{"compound": "Ba3AsI2", "space_group": "C2/m", "method": "HSE06", "bandgap calculated with spin–orbit coupling (SOC) [eV]": 0.00}
{"compound": "SiSSe", "space_group": "Ibam", "system": "random alloy", "method": "HSE06", "bandgap calculated with spin–orbit coupling (SOC) [eV]": 3.13, "calculated lowest direct bandgap [eV]": 3.44, "calculated Eg bowing factor [eV]": 0.56}
{"compound": "(YxSc1−x)2O3 (x = 0.75)", "space_group": "Ia-3", "system": "random-alloy phase", "method": "HSE06", "bandgap calculated with spin–orbit coupling (SOC) [eV]": 5.69, "calculated lowest direct bandgap [eV]": 5.75}
{"compound": "BiInPd5", "space_group": "P4/mmm", "method": "HSE06", "bandgap calculated with spin–orbit coupling (SOC) [eV]": 0.00}
{"compound": "PbSr2Li4Ge", "space_group": "Pmm2", "method": "HSE06", "bandgap calculated with spin–orbit coupling (SOC) [eV]": 0.00}
{"compound": "CuYbSb", "space_group": "P63/mmc", "method": "HSE06", "bandgap calculated with spin–orbit coupling (SOC) [eV]": 0.00}
{"compound": "Ti2HfScN4", "space_group": "P2/m", "method": "r2SCAN", "bandgap calculated with spin–orbit coupling (SOC) [eV]": 0.00}
{"compound": "Zn2AuCa", "space_group": "Cmcm", "method": "r2SCAN", "bandgap calculated with spin–orbit coupling (SOC) [eV]": 0.00}